With r2SCAN, we obtain for rhombohedral ordered Sr0.5Ba0.5Se0.5Te0.5 (R3m, No. 160) a conventional cell volume (hexagonal axes) of 445.9 Å³ and a number of atoms in the cell of 12. With r2SCAN, we obtain for tetragonal YMnGe (yttrium manganese germanide) (P4/nmm, No. 129) a conventional cell volume (6 atoms) of 120.2 Å³ and a volume per atom of 20.03 Å³. With r²SCAN+rVV10, we obtain for tetragonal intermetallic Mn2Ni2Be (I4/mmm, No. 139) a conventional cell volume of 325.2 Å³ and a number of formula units Z of 6. With r²SCAN0, we obtain for CsLiCl2 (P4/nmm) a conventional cell volume of 226.8 Å³, a number of formula units Z of 2 and a volume per atom of 28.35 Å³. Calculations on trigonal ordered GaSe0.25S0.75 (P3m1, No. 156) with PET-OMat-S+D3(BJ) (machine-learned potential) yield a conventional cell volume (8 atoms) of 177.8 Å³. Calculations on tetragonal CePdAs2 (cerium palladium arsenide) (P4/nmm, No. 129) with PBEsol yield a conventional cell volume (8 atoms) of 154.5 Å³. Calculations on TiFeRu4Ge2 (I41/amd) with r²SCAN+rVV10 yield a conventional cell volume (32 atoms) of 428.5 Å³. Calculations on rhombohedral Sc2HfC2Cl2 (R-3m, No. 166) with r²SCAN+rVV10 yield a conventional cell volume (hexagonal axes) of 340.2 Å³ and a number of formula units Z of 3.